Simulation summary

With SevenNet-l3i5 (machine-learned potential), we obtain for Zr4PdAu (Cmmm) a volume of the conventional unit cell (12 atoms) of 251.3 Å³.

With r²SCAN+rVV10, we obtain for RbBa₂As₅ (Cmc2₁) a volume of the conventional unit cell (Z = 4) of 976.3 Å³.

With SevenNet-l3i5+D3(BJ) (machine-learned potential), we obtain for Lu₂SiCl₂ (C2/m) a volume of the conventional unit cell of 238.7 Å³ and a number of atoms in the cell of 10.

Calculations on NbW3C4 (Fmm2) with HSE06 yield a volume of the conventional unit cell of 337.1 Å³, a number of atoms in the cell of 32 and a volume per atom of 10.53 Å³.